Computed values

crystal  symmetry  case  theory  remark  hole mass (harmonic mean over directions) [m_e]
NiHfGe  F-43m, cubic  -  MS2  -  0.531
fluorite-type strontium fluoride  -  +1.5% biaxial strain parallel to (110)  DFT-PBEsol  doubtful  2.142
cubic strontium stannate  -  external pressure of 7.5 GPa  PW91  doubtful  1.001
Hf2SrPbO6  P4/mmm, tetragonal  -  DFT (LDA)  doubtful  0.530